Simulation summary

SrGaAlTe4 [P4/nbm, no. 125], conduction electrons; r²SCAN + spin-orbit coupling; largest ratio of power factor to scattering time at 300 K: 2.8 ×10¹⁰ W/(m K² s); largest ratio of power factor to scattering time at 600 K: 11 ×10¹⁰ W/(m K² s); largest ratio of power factor to scattering time at 900 K: 21 ×10¹⁰ W/(m K² s)
hexagonal praseodymium hydroxide, holes in the valence band; r²SCAN + spin-orbit coupling; largest ratio of power factor to scattering time at 300 K: 5.1 ×10¹⁰ W/(m K² s); largest ratio of power factor to scattering time at 600 K: 15 ×10¹⁰ W/(m K² s); largest ratio of power factor to scattering time at 900 K: 24 ×10¹⁰ W/(m K² s)
InAlO3 [P63/mmc, no. 194], conduction electrons; HSE06 + spin-orbit coupling; largest ratio of power factor to scattering time at 300 K: 2.2 ×10¹⁰ W/(m K² s); largest ratio of power factor to scattering time at 600 K: 6.2 ×10¹⁰ W/(m K² s); largest ratio of power factor to scattering time at 900 K: 12 ×10¹⁰ W/(m K² s)
CdZnSn2Sb4 [I-4], electrons; r²SCAN + spin-orbit coupling (remark: The undoped crystal's own electrons and holes change the coefficient by 10 μV/K or more up to 10¹⁸ per cm³ at 300 K, up to 10¹⁹ at 600 K and up to 10¹⁹ at 900 K, and the second set's often at heavier doping and lower temperature too. Those values hang on the gap, and on giving electrons and holes the same relaxation time. r2SCAN usually makes a gap too narrow); (S²σ/τ)_max at T = 300 K subject to abs(S) ≥ 100 μV/K: 4.1 ×10¹⁰ W/(m K² s); (S²σ/τ)_max at T = 600 K subject to abs(S) ≥ 100 μV/K: 25 ×10¹⁰ W/(m K² s)
Sb2S3 [P21/m], holes; r²SCAN + spin-orbit coupling (remark: The undoped crystal's own electrons and holes change the coefficient by 10 μV/K or more up to 10¹⁸ per cm³ at 900 K, and the second set's often at heavier doping and lower temperature too. Those values hang on the gap, and on giving electrons and holes the same relaxation time. r2SCAN usually makes a gap too narrow); largest ratio of power factor to scattering time at 300 K: 12 ×10¹⁰ W/(m K² s); largest ratio of power factor to scattering time at 600 K: 34 ×10¹⁰ W/(m K² s); largest ratio of power factor to scattering time at 900 K: 57 ×10¹⁰ W/(m K² s)
ZnTiTeO6 [P-31c, no. 163], conduction electrons; r²SCAN + spin-orbit coupling; largest ratio of power factor to scattering time at 300 K: 8.1 ×10¹⁰ W/(m K² s); largest ratio of power factor to scattering time at 600 K: 19 ×10¹⁰ W/(m K² s); largest ratio of power factor to scattering time at 900 K: 24 ×10¹⁰ W/(m K² s)
BiS2 [C2/m], holes; r²SCAN + spin-orbit coupling (remark: The undoped crystal's own electrons and holes change the coefficient by 10 μV/K or more up to 10¹⁸ per cm³ at 900 K, and the second set's often at heavier doping and lower temperature too. Those values hang on the gap, and on giving electrons and holes the same relaxation time. r2SCAN usually makes a gap too narrow. HSE06 gives these bands a gap of 1.47 eV); largest ratio of power factor to scattering time at 300 K: 35 ×10¹⁰ W/(m K² s); largest ratio of power factor to scattering time at 600 K: 68 ×10¹⁰ W/(m K² s); largest ratio of power factor to scattering time at 900 K: 88 ×10¹⁰ W/(m K² s)
CaAl2Si2-type BaMg2As2 [P-3m1], electrons; HSE06 + spin-orbit coupling; largest ratio of power factor to scattering time at 300 K: 14 ×10¹⁰ W/(m K² s); largest ratio of power factor to scattering time at 600 K: 39 ×10¹⁰ W/(m K² s); largest ratio of power factor to scattering time at 900 K: 65 ×10¹⁰ W/(m K² s)
BaBiO2Cl [Cmcm, no. 63], holes in the valence band; r²SCAN + spin-orbit coupling; largest ratio of power factor to scattering time at 300 K: 10 ×10¹⁰ W/(m K² s); largest ratio of power factor to scattering time at 600 K: 18 ×10¹⁰ W/(m K² s); largest ratio of power factor to scattering time at 900 K: 24 ×10¹⁰ W/(m K² s)
Bi(BF4)3 [P63/m], holes; r²SCAN + spin-orbit coupling (remark: The holes are so heavy that they may hop rather than move in bands, which the calculation assumes); largest ratio of power factor to scattering time at 300 K: 6.8 ×10¹⁰ W/(m K² s); largest ratio of power factor to scattering time at 600 K: 5.1 ×10¹⁰ W/(m K² s); largest ratio of power factor to scattering time at 900 K: 3.9 ×10¹⁰ W/(m K² s)
Bi6HfO8(PO4)2 [C2], holes; HSE06 + spin-orbit coupling; largest ratio of power factor to scattering time at 300 K: 9.8 ×10¹⁰ W/(m K² s); largest ratio of power factor to scattering time at 600 K: 14 ×10¹⁰ W/(m K² s); largest ratio of power factor to scattering time at 900 K: 17 ×10¹⁰ W/(m K² s)
ZnAs2 [P21/c], electrons; r²SCAN + spin-orbit coupling (remark: The undoped crystal's own electrons and holes change the coefficient by 10 μV/K or more up to 10¹⁸ per cm³ at 600 K and up to 10¹⁹ at 900 K, and the second set's often at heavier doping and lower temperature too. Those values hang on the gap, and on giving electrons and holes the same relaxation time. r2SCAN usually makes a gap too narrow. HSE06 gives these bands a gap of 0.91 eV); (S²σ/τ)_max at T = 300 K subject to abs(S) ≥ 100 μV/K: 1.8 ×10¹⁰ W/(m K² s)
BeZnSn2As4 [I-4, no. 82], holes in the valence band; HSE06 + spin-orbit coupling; largest ratio of power factor to scattering time at 300 K: 7.5 ×10¹⁰ W/(m K² s); largest ratio of power factor to scattering time at 600 K: 28 ×10¹⁰ W/(m K² s); largest ratio of power factor to scattering time at 900 K: 56 ×10¹⁰ W/(m K² s)
Sr6CaZr(BO3)6 [R-3, no. 148], holes in the valence band; r²SCAN + spin-orbit coupling (remark: The holes are so heavy that they may hop rather than move in bands, which the calculation assumes); largest ratio of power factor to scattering time at 300 K: 7.6 ×10¹⁰ W/(m K² s); largest ratio of power factor to scattering time at 600 K: 7.8 ×10¹⁰ W/(m K² s); largest ratio of power factor to scattering time at 900 K: 7.7 ×10¹⁰ W/(m K² s)
monoclinic AlNbO4 [C2/m], electrons; HSE06 + spin-orbit coupling; largest ratio of power factor to scattering time at 300 K: 9.0 ×10¹⁰ W/(m K² s); largest ratio of power factor to scattering time at 600 K: 21 ×10¹⁰ W/(m K² s); largest ratio of power factor to scattering time at 900 K: 32 ×10¹⁰ W/(m K² s)
Ag2Al2GeO6 [C2/m], holes; r²SCAN + spin-orbit coupling; largest ratio of power factor to scattering time at 300 K: 12 ×10¹⁰ W/(m K² s); largest ratio of power factor to scattering time at 600 K: 24 ×10¹⁰ W/(m K² s); largest ratio of power factor to scattering time at 900 K: 34 ×10¹⁰ W/(m K² s)
KAlTe2 [I4/mcm, no. 140], conduction electrons; HSE06 + spin-orbit coupling; largest ratio of power factor to scattering time at 300 K: 7.4 ×10¹⁰ W/(m K² s); largest ratio of power factor to scattering time at 600 K: 22 ×10¹⁰ W/(m K² s); largest ratio of power factor to scattering time at 900 K: 35 ×10¹⁰ W/(m K² s)
BaSi2B2O8 [Pnma], holes; HSE06 + spin-orbit coupling (remark: The holes are so heavy that they may hop rather than move in bands, which the calculation assumes); largest ratio of power factor to scattering time at 300 K: 6.2 ×10¹⁰ W/(m K² s); largest ratio of power factor to scattering time at 600 K: 6.2 ×10¹⁰ W/(m K² s); largest ratio of power factor to scattering time at 900 K: 6.0 ×10¹⁰ W/(m K² s)
SrGeO3 (strontium germanate) [C2/c, no. 15], conduction electrons; r²SCAN + spin-orbit coupling; largest ratio of power factor to scattering time at 300 K: 2.7 ×10¹⁰ W/(m K² s); largest ratio of power factor to scattering time at 600 K: 7.4 ×10¹⁰ W/(m K² s); largest ratio of power factor to scattering time at 900 K: 13 ×10¹⁰ W/(m K² s)
La3TaO7 [Cmmm, no. 65], conduction electrons; r²SCAN + spin-orbit coupling; largest ratio of power factor to scattering time at 300 K: 14 ×10¹⁰ W/(m K² s); largest ratio of power factor to scattering time at 600 K: 25 ×10¹⁰ W/(m K² s); largest ratio of power factor to scattering time at 900 K: 37 ×10¹⁰ W/(m K² s)
Cs2S2 [Immm], holes; r²SCAN + spin-orbit coupling; largest ratio of power factor to scattering time at 300 K: 5.0 ×10¹⁰ W/(m K² s); largest ratio of power factor to scattering time at 600 K: 12 ×10¹⁰ W/(m K² s); largest ratio of power factor to scattering time at 900 K: 17 ×10¹⁰ W/(m K² s)
Cd2Si2AsP3 [C2, no. 5], conduction electrons; HSE06 + spin-orbit coupling; (S²σ/τ)_max at T = 300 K subject to abs(S) ≥ 100 μV/K: 2.6 ×10¹⁰ W/(m K² s); (S²σ/τ)_max at T = 600 K subject to abs(S) ≥ 100 μV/K: 21 ×10¹⁰ W/(m K² s); (S²σ/τ)_max at T = 900 K subject to abs(S) ≥ 100 μV/K: 50 ×10¹⁰ W/(m K² s)
Mg2HfO4 [C2/m, no. 12], conduction electrons; HSE06 + spin-orbit coupling; largest ratio of power factor to scattering time at 300 K: 3.2 ×10¹⁰ W/(m K² s); largest ratio of power factor to scattering time at 600 K: 8.7 ×10¹⁰ W/(m K² s); largest ratio of power factor to scattering time at 900 K: 16 ×10¹⁰ W/(m K² s)
InGa7As8 [F-43m, no. 216], holes in the valence band; r²SCAN + spin-orbit coupling (remark: The undoped crystal's own electrons and holes change the coefficient by 10 μV/K or more up to 10¹⁸ per cm³ at 900 K, and the second set's often at heavier doping and lower temperature too. Those values hang on the gap, and on giving electrons and holes the same relaxation time. r2SCAN usually makes a gap too narrow. HSE06 gives these bands a gap of 1.00 eV); (S²σ/τ)_max at T = 300 K subject to abs(S) ≥ 100 μV/K: 6.2 ×10¹⁰ W/(m K² s); (S²σ/τ)_max at T = 600 K subject to abs(S) ≥ 100 μV/K: 28 ×10¹⁰ W/(m K² s)
RhSnS [P21/c], holes; HSE06 + spin-orbit coupling; largest ratio of power factor to scattering time at 300 K: 11 ×10¹⁰ W/(m K² s); largest ratio of power factor to scattering time at 600 K: 32 ×10¹⁰ W/(m K² s); largest ratio of power factor to scattering time at 900 K: 52 ×10¹⁰ W/(m K² s)
SnSO4 (stannous sulfate) [Pnma, no. 62], conduction electrons; r²SCAN + spin-orbit coupling; largest ratio of power factor to scattering time at 300 K: 9.7 ×10¹⁰ W/(m K² s); largest ratio of power factor to scattering time at 600 K: 28 ×10¹⁰ W/(m K² s); largest ratio of power factor to scattering time at 900 K: 42 ×10¹⁰ W/(m K² s)
Ca5Si3 [I4/mcm], holes; r²SCAN + spin-orbit coupling (remark: The undoped crystal's own electrons and holes change the coefficient by 10 μV/K or more up to 10²¹ per cm³ at 300 K, up to 10²¹ at 600 K and up to 10²¹ at 900 K, and the second set's often at heavier doping and lower temperature too. Those values, of which some even have their sign reversed, hang on the overlap, and on giving electrons and holes the same relaxation time. r2SCAN can close a real gap. HSE06 gives these bands no gap); largest ratio of power factor to scattering time at 300 K: 5.9 ×10¹⁰ W/(m K² s); largest ratio of power factor to scattering time at 600 K: 4.3 ×10¹⁰ W/(m K² s); largest ratio of power factor to scattering time at 900 K: 0.98 ×10¹⁰ W/(m K² s)
CaTeO4 [Pbcn], electrons; HSE06 + spin-orbit coupling; largest ratio of power factor to scattering time at 300 K: 3.0 ×10¹⁰ W/(m K² s); largest ratio of power factor to scattering time at 600 K: 8.3 ×10¹⁰ W/(m K² s); largest ratio of power factor to scattering time at 900 K: 14 ×10¹⁰ W/(m K² s)
Sr2NdTaO6 [P21/c], electrons; r²SCAN + spin-orbit coupling; largest ratio of power factor to scattering time at 300 K: 17 ×10¹⁰ W/(m K² s); largest ratio of power factor to scattering time at 600 K: 41 ×10¹⁰ W/(m K² s); largest ratio of power factor to scattering time at 900 K: 62 ×10¹⁰ W/(m K² s)
PtSnS [Pca21, no. 29], conduction electrons; r²SCAN + spin-orbit coupling (remark: The undoped crystal's own electrons and holes change the coefficient by 10 μV/K or more up to 10¹⁹ per cm³ at 900 K, and the second set's often at heavier doping and lower temperature too. Those values hang on the gap, and on giving electrons and holes the same relaxation time. r2SCAN usually makes a gap too narrow. HSE06 gives these bands a gap of 1.03 eV); (S²σ/τ)_max at T = 300 K subject to abs(S) ≥ 100 μV/K: 9.6 ×10¹⁰ W/(m K² s); (S²σ/τ)_max at T = 600 K subject to abs(S) ≥ 100 μV/K: 33 ×10¹⁰ W/(m K² s)
LiB2N2H11 [P21/c, no. 14], holes in the valence band; HSE06 + spin-orbit coupling; largest ratio of power factor to scattering time at 300 K: 18 ×10¹⁰ W/(m K² s); largest ratio of power factor to scattering time at 600 K: 31 ×10¹⁰ W/(m K² s); largest ratio of power factor to scattering time at 900 K: 36 ×10¹⁰ W/(m K² s)
CaMgGe [Pnma, no. 62], holes in the valence band; r²SCAN + spin-orbit coupling (remark: The undoped crystal's own electrons and holes change the coefficient by 10 μV/K or more up to 10¹⁸ per cm³ at 300 K, up to 10¹⁹ at 600 K and up to 10²⁰ at 900 K, and the second set's often at heavier doping and lower temperature too. Those values, of which some even have their sign reversed, hang on the gap, and on giving electrons and holes the same relaxation time. r2SCAN usually makes a gap too narrow. HSE06 gives these bands a gap of 0.27 eV); largest ratio of power factor to scattering time at 300 K: 4.6 ×10¹⁰ W/(m K² s); largest ratio of power factor to scattering time at 600 K: 17 ×10¹⁰ W/(m K² s); largest ratio of power factor to scattering time at 900 K: 32 ×10¹⁰ W/(m K² s)